DFT results

RhNbTa$_{6}$ (Amm2) | DFT (r2SCAN) | conventional cell volume (16 atoms) 278.1 Å³
Zr$_{3}$Er$_{5}$N$_{8}$ (R$\bar{3}$m) | DFT (r2SCAN) | conventional cell volume (hexagonal axes, 48 atoms) 628.3 Å³ | volume per atom 13.09 Å³
PtCaTe (I4$_{1}$md) | PET-OMat-S (machine-learned potential) | conventional cell volume (12 atoms) 305.4 Å³ | volume per atom 25.45 Å³
In$_{2}$Ir$_{2}$Mg$_{3}$ (P6$_{3}$/mmc) | DFT (r2SCAN) | conventional cell volume (Z = 4) 522.2 Å³ | volume per atom 18.65 Å³
ScLu2TaO7 (Cmcm) | DFT (r2SCAN) | conventional cell volume 545.7 Å³ | number of formula units Z 4
HfMgNa$_{2}$Te$_{4}$ (P2/m) | DFT (r2SCAN) | conventional cell volume (8 atoms) 231.3 Å³
Sn$_{2}$AgSb (R$\bar{3}$m) | PET-OMat-S (machine-learned potential) | conventional cell volume (hexagonal axes) 323.9 Å³ | number of atoms in the cell 12 | volume per atom 26.99 Å³
Al$_{3}$In$_{2}$P$_{5}$ (Imm2) | DFT (PBEsol) | conventional cell volume 444.8 Å³ | number of formula units Z 2